DFT results

Q: What does r²SCAN give for CoPt4Sc5 [P4/mmm]?
A: The net moment is 0.0 μB per atom.